formula & symmetry & system & method & remark & surface energy [J/m2] \\
\hline
Ba$_2$SiP$_2$ (010) surface & P2$_1$/c, monoclinic & Ba termination above Ba and 2 P & r²SCAN+rVV10 & - & 0.81 \\
LiMg$_{14}$AlO$_{16}$ (001) surface & Pmmm, orthorhombic & - & DFT-r2SCAN & may be polar & 1.43 \\
Fe$_{10}$Co$_3$Si$_{11}$ (10-11) surface & P3, trigonal & - & DFT-r2SCAN & - & 2.08 \\
BaAgGaGe$_2$ (100) surface & I-4m2, tetragonal & 4.6 Å film & DFT-PBEsol & - & 0.76 \\
BaSn3S4 & Pm & (001) surface & r²SCAN+rVV10 & - & 0.56 \\
TiTaOs$_8$ (010) surface & Pm, monoclinic & - & DFT-r2SCAN & - & 2.59 \\
LiGdHg$_{16}$Be$_2$Se$_{20}$ (110) surface & P-4, tetragonal & - & r²SCAN+rVV10 & - & 0.39 \\
ordered AlSb$_{0.5}$As$_{0.5}$ (130) surface & Pmn2$_1$, orthorhombic & - & r²SCAN+rVV10 & - & 0.73 \\
CaBi2O4 & C2/c & (110) surface & DFT-r2SCAN & - & 0.31 \\
ZnVO$_3$ (010) surface & Cmcm, orthorhombic & 10.2 Å film & DFT-HSE06 & - & 0.72 \\
LaPtZn$_3$ (001) surface & Cmcm, orthorhombic & half a layer of Zn termination above LaPtZn & DFT-r2SCAN & - & 1.17 \\
YRuRhSn (110) surface & F-43m, cubic & 9.2 Å film & DFT (LDA) & doubtful: it includes the strain energy of another functional's geometry & 1.78 \\
Ca$_4$MgRh (110) surface & C2/c, monoclinic & Mg termination above Ca & DFT-r2SCAN & - & 0.52 \\
Nb6WPd & I4/mmm & (100) surface, 11.4 Å film & MACE-MPA-0 (machine-learned potential) & - & 2.10 \\
Ag3SnTe3 & R-3 & (2-1-16) surface & DFT-r2SCAN & - & 0.27 \\
Fe$_2$Pd$_7$ (310) surface & C2/m, monoclinic & - & DFT-r2SCAN & - & 1.55 \\
TiMo$_8$ (100) surface & C2/m, monoclinic & 6.0 Å film & PET-OMat-S (machine-learned potential) & - & 3.00 \\
Sc3GaO & Cmcm & (110) surface, 9.5 Å film & DFT-HSE06 & doubtful: it includes the strain energy of another functional's geometry & 1.39 \\
Mg2Rh5SiB2 & P4/mbm & (210) surface & DFT-r2SCAN & - & 2.21 \\
RbNb$_3$Se$_3$ (10-1) surface & P2$_1$/m, monoclinic & - & DFT-r2SCAN & - & 0.14 \\
La$_3$ZrO (111) surface & Pm-3m, cubic & - & DFT-PBEsol & - & 1.12 \\
CsKSb (0001) surface & R-3m, rhombohedral & - & DFT-r2SCAN & - & 0.19 \\
ReB3 & P63/mmc & (11-23) surface & DFT-r2SCAN & - & 1.70 \\
Al$_2$BiP (112) surface & I-42d, tetragonal & - & r²SCAN+rVV10 & - & 0.90 \\